| formula | symmetry | theory | states at the Fermi level [per eV per atom] |
|---|---|---|---|
| TaCo2B2 (tantalum cobalt boride) | I4/mmm, tetragonal | r2SCAN | 0.49 |
| Sr2PtGe2 | C2/m | r2SCAN | 0.37 |
| TmCo3B2 (thulium cobalt boride) | P6/mmm, hexagonal | r2SCAN | 0.34 |
| intermetallic Mg3ZrAg4 | P4/mmm, tetragonal | r2SCAN | 0.39 |
| intermetallic Mg3Pd2In2 | R-3m, rhombohedral | r2SCAN | 0.26 |
| Ta6Mo5Co | Immm | r2SCAN | 0.54 |
| Sb3Te4Y8 | C2/m, monoclinic | r²SCAN+rVV10 | 0.45 |
| VMnRuAl | P4mm | r2SCAN | 0.77 |
| Ta5Se2 (tantalum selenide) | I4/mmm, tetragonal | r²SCAN+rVV10 | 0.59 |
| intermetallic TiZnGa2 | P4/mmm, tetragonal | r2SCAN | 0.26 |
| intermetallic TiVBi | I4/mmm, tetragonal | r²SCAN+rVV10 | 0.72 |
| intermetallic Ca12MgCu5 | Immm, orthorhombic | r2SCAN | 0.82 |
| CuNiCrO4 (copper nickel chromium oxide) | Imma, orthorhombic | r²SCAN+U | 0.30 |
| intermetallic Ta2Mo13 | P-1, triclinic | r2SCAN | 0.46 |
| intermetallic Rh3PtGa2 | P2/m, monoclinic | r2SCAN | 0.67 |
| intermetallic CeNi3In6 | Pmmn, orthorhombic | r2SCAN | 0.45 |